Computed values

[PBE0] AuCuInGaTe4 [#82]: unit cell volume (Z = 2) = 482.6 Å³